Calculations on Ba2RuH6 (space group Fm-3m) with DFT (r2SCAN) yield a static dielectric constant of 10.7.
Calculations on Be3Os/a-ZrO2 with DFT (r2SCAN) (remark: a learned potential made the glass; this method failed a lab check: effective work function on HfO₂) yield an effective work function of 3.750 eV.